{"formula": "ZrRb2Cl6", "sg": "R-3, rhombohedral", "xc": "rVV10", "unit cell volume (hexagonal axes) [Å³]": 766.3, "number of atoms in the cell": 27}
{"formula": "CsHF2", "sg": "Immm, orthorhombic", "xc": "r2SCAN", "unit-cell volume (8 atoms) [Å³]": 170.2}
{"formula": "InCd2KSe2S2", "sg": "Fmm2, orthorhombic", "xc": "MACE-MPA-0 (machine-learned potential)", "unit cell volume [Å³]": 961.9, "number of atoms in the cell": 32}
{"formula": "Al3YSe6", "sg": "P2/m, monoclinic", "xc": "r²SCAN+rVV10", "unit cell volume (Z = 2) [Å³]": 543.2}
{"formula": "Cu16SrBa7O16", "sg": "I-42m, tetragonal", "xc": "r²SCANh", "unit-cell volume [Å³]": 1295, "number of formula units Z": 2}
{"formula": "NaSnCl3", "sg": "Pnma", "xc": "r²SCAN+rVV10", "conventional cell volume [Å³]": 509.6, "number of atoms in the cell": 20}
{"formula": "Al2RhLi", "sg": "Fm-3m, cubic", "xc": "PET-OMAD-S (machine-learned potential)", "unit-cell volume (Z = 4) [Å³]": 213.5}
{"formula": "Ba4PoO6", "sg": "R-3c, rhombohedral", "xc": "r2SCAN", "unit cell volume (hexagonal axes) [Å³]": 1272, "number of atoms in the cell": 66}
{"formula": "PdNi4La2Ge3", "sg": "P-4m2, tetragonal", "xc": "r2SCAN", "cell volume (10 atoms) [Å³]": 171.5}
{"formula": "Be2MgN2", "sg": "P-3m1, trigonal", "xc": "PET-OMAD-S (machine-learned potential)", "unit cell volume [Å³]": 37.94, "number of atoms in the cell": 5, "volume per atom [Å³]": 7.589}
{"formula": "Sn4S5TeSe2", "sg": "Cm, monoclinic", "xc": "PBEsol", "volume of the conventional unit cell (24 atoms) [Å³]": 602.4, "volume per atom [Å³]": 25.10}
{"formula": "Ni2Zr", "sg": "Fd-3m, cubic", "xc": "r2SCAN", "volume of the unit cell [Å³]": 330.5, "number of formula units Z": 8, "volume per atom [Å³]": 13.77}
{"formula": "In4NiCa", "sg": "Cmcm, orthorhombic", "xc": "r2SCAN", "volume of the conventional unit cell [Å³]": 537.1, "number of formula units Z": 4}
{"formula": "BaSrTi2O6", "sg": "I4mm", "xc": "PBE", "conventional cell volume [Å³]": 258.2, "number of atoms in the cell": 20}
{"formula": "Ir3Mn2CrTi6", "sg": "Cmmm, orthorhombic", "xc": "PET-OMat-S (machine-learned potential)", "unit cell volume [Å³]": 341.3, "number of atoms in the cell": 24}
{"formula": "SnAl3Ru4", "sg": "Pmmm, orthorhombic", "xc": "PET-OMat-S (machine-learned potential)", "volume of the conventional unit cell (Z = 1) [Å³]": 115.3}
{"formula": "cubic perovskite ZrSrO3", "xc": "PBE", "unit-cell volume (5 atoms) [Å³]": 72.77}
{"formula": "CdAg2SiSe2S2", "sg": "Pc, monoclinic", "xc": "PBEsol", "unit cell volume [Å³]": 370.3, "number of atoms in the cell": 16}
{"formula": "Sn3GeSi8", "sg": "Cm, monoclinic", "xc": "r2SCAN", "volume of the unit cell [Å³]": 607.5, "number of atoms in the cell": 24}
{"formula": "In3Sc5N8", "sg": "R-3m, rhombohedral", "xc": "HSE06", "cell volume V (hexagonal axes) [Å³]": 563.7, "number of formula units Z": 3}
{"formula": "Y4Ge3", "sg": "I-43d, cubic", "xc": "r²SCAN+rVV10", "volume of the conventional unit cell [Å³]": 685.2, "number of atoms in the cell": 28}
{"formula": "Ga2CuRh", "sg": "I-4m2, tetragonal", "xc": "PET-OMat-S (machine-learned potential)", "unit cell volume [Å³]": 111.6, "number of formula units Z": 2, "volume per atom [Å³]": 13.95}
{"formula": "Co3AuN", "sg": "Pm-3m", "xc": "r2SCAN", "cell volume V (5 atoms) [Å³]": 55.95, "volume per atom [Å³]": 11.19}
{"formula": "AlB3N2As2", "sg": "Imm2, orthorhombic", "xc": "r2SCAN", "cell volume V [Å³]": 250.1, "number of formula units Z": 2, "volume per atom [Å³]": 15.63}
{"formula": "Sn5Fe3La2", "sg": "P-1, triclinic", "xc": "r2SCAN", "cell volume V [Å³]": 1896, "number of atoms in the cell": 80, "volume per atom [Å³]": 23.70}
{"formula": "Zn2HfSb", "sg": "I-4m2, tetragonal", "xc": "rSCAN", "unit cell volume [Å³]": 145.3, "number of formula units Z": 2}
{"formula": "C11b MoSi2", "xc": "PET-OMat (a learned potential that was trained on PBE), at its own relaxed structure and not DFT's", "cell volume (6 atoms) [Å³]": 81.36}
{"formula": "Mn3Pt2CoFe2", "sg": "C2/m, monoclinic", "xc": "MACE-MPA-0 (machine-learned potential)", "cell volume (Z = 2) [Å³]": 211.5}
{"formula": "Ir3Re", "sg": "P63/mmc, hexagonal", "xc": "PET-OMat-S (machine-learned potential)", "unit cell volume (8 atoms) [Å³]": 116.5}
{"formula": "Sn3S2Se", "sg": "P-3m1", "xc": "MACE-MPA-0 (machine-learned potential)", "cell volume (Z = 1) [Å³]": 156.0}
{"formula": "Ga4CoSc5", "sg": "P4/mmm, tetragonal", "xc": "SevenNet-l3i5 (machine-learned potential)", "conventional cell volume [Å³]": 182.0, "number of atoms in the cell": 10}
{"formula": "Lu5Ge3", "sg": "P63/mcm, hexagonal", "xc": "RPBE", "cell volume V (16 atoms) [Å³]": 381.8}